First-principles data

## ordered IrAl0.5Ga0.5 (No. 225)
r2SCAN meta-GGA results
unit cell volume: 217.9 Å³
number of atoms in the cell: 16
volume per atom: 13.62 Å³

## AgLuFr2I2Br4 (No. 139)
r²SCAN+SOC results
unit cell volume: 764.6 Å³
number of formula units Z: 2

## NbO2Br (No. 40)
vdW-DF-cx results
unit cell volume: 278.4 Å³
number of atoms in the cell: 16

## In2BiRbI6 (No. 146)
r2SCAN meta-GGA results
unit cell volume (hexagonal axes): 1470 Å³
number of atoms in the cell: 30